{"compound": "CuAu-type CuInS2", "method": "LDA", "volume of the unit cell (Z = 1) [Å³]": 80.51}
{"compound": "BaScSiF", "space_group": "P4/nmm", "method": "HSE06", "volume of the conventional unit cell (Z = 2) [Å³]": 201.6, "volume per atom [Å³]": 25.21}
{"compound": "Zn2Sn2PAs3", "space_group": "C2", "method": "r²SCAN+D3(BJ)", "volume of the unit cell (16 atoms) [Å³]": 387.3}
{"compound": "BaSm2Ti4O12", "space_group": "Pm", "method": "PBE+D3", "volume of the unit cell (171 atoms) [Å³]": 2090}